ZnAgCsCl5 in C2/c, no. 15 by r²SCAN+rVV10 => electron occupation of the 5p subshell per cesium atom 6.0, barycentre of the filled part of the Cs 5p band referenced to the valence band edge Ev -6.29 eV, electron occupation of the 4d subshell per silver atom 9.5, barycentre of the filled part of the Ag 4d band referenced to the valence band edge Ev -3.27 eV, electron occupation of the 3d subshell per zinc atom 10, barycentre of the filled part of the Zn 3d band referenced to the valence band edge Ev -5.39 eV
C10H16I2N4S2Zn in P-1, no. 2 by r²SCAN+rVV10 => computed bandgap 3.63 eV
BiPdSr in Pnma, no. 62 by r²SCAN+rVV10 => Sr-site Vzz 0.87 ×10²¹ V/m², EFG asymmetry (Sr) 0.19, magnitude of CQ(Sr) 6.38 MHz, Sr NQR frequency ν_NQR (highest line) 1.06 MHz, Pd-site Vzz 3.39 ×10²¹ V/m², EFG asymmetry (Pd) 0.37
OsTmB2 in Pnma, no. 62 by r2SCAN => N(EF) with SOC 0.31 per eV per atom
CuPd6Pt in Fm-3m, no. 225 by WC => ΔHf -0.05 eV atom⁻¹
h-boron nitride, Mg_{B}-C_{N} by r2SCAN => (1+/0) charge transition level above the VBM 0.39 eV
ZnCa2NSb in P21/m, no. 11, ε_biax = -1% in the (100) plane by HSE06 => unit-cell edge length a 6.986 Å, unit-cell parameter b 3.985 Å, c-axis lattice parameter 8.207 Å, crystallographic density Dx 4.291 g/cm³, mean nearest-neighbor separation 2.248 Å, minimum first-shell distance around Sb 2.568 Å
lithium nickel vanadate in Imma, no. 74 by r²SCAN+U => net spin moment 0.00 Bohr magnetons per atom
Al2GaScN4 in Cmmm, no. 65 by PBEsol => lowest zone-centre optic mode frequency (negative when imaginary) 176.2 cm^-1, one-third of the trace of the high-frequency dielectric tensor 7.077, orientationally averaged refractive index in the long-wavelength limit 2.660
Cu2SrGeS4 in P3221, no. 154 by r2SCAN => average Sr Bader charge 1.58 e, average Cu Bader charge 0.50 e, average Ge Bader charge 1.38 e, average S Bader charge -0.99 e
Zn20Ru2Dy in Fd-3m, no. 227 by r2SCAN => elastic modulus c11 181 GPa, elastic modulus c12 69.7 GPa, elastic modulus c44 65.3 GPa
ZnS0.1875Se0.3125Te0.5/Al0.375Ga0.625As0.375Sb0.625 on InAs0.3125P0.6875(110) by HSE06+SOC => barrier height for holes going from ZnS0.1875Se0.3125Te0.5 to Al0.375Ga0.625As0.375Sb0.625 -0.764 eV, computed Eg(ZnS0.1875Se0.3125Te0.5) 1.743 eV, computed Eg(Al0.375Ga0.625As0.375Sb0.625) 1.110 eV